Computed values

| Crystal | Symmetry | Theory | Result |
|---|---|---|---|
| trigonal SrAl2Si2 | P-3m1 | PET-MAD-S 1.6 (machine-learned potential) | unit-cell volume 113.7 Å³; number of formula units Z 1 |
| TiNb5CrWC4 | Pm | PET-OMat-S (machine-learned potential) | volume of the unit cell (12 atoms) 160.3 Å³ |
| LiFe2SiP | I4mm | DFT (PBEsol) | cell volume V 128.4 Å³; number of formula units Z 2 |
| trigonal WCo2 | P-3m1 | PET-OMat-S (machine-learned potential) | volume of the conventional unit cell (3 atoms) 37.64 Å³; volume per atom 12.55 Å³ |